Computed values

With r²SCAN, we obtain for the Ta-Al compound TaAl<sub>14</sub> (P4<sub>2</sub>/mnm) a unscreened plasma energy of free electrons of 4.78 eV, a least unscreened plasma energy over polarisations of 4.16 eV, a lowest plasmon of 16.49 eV, a plasmonic quality −ε1/ε2 at 633 nm of 0.67, a sunlight absorbed by an opaque piece of 21 % and a daylight through a 10 nm film of 8 %.
With PET-OMAD-S (machine-learned potential), we obtain for the (101) surface of PtPd2Al (I4/mcm) (6.7 Å film) a surface energy of 1.62 J/m2.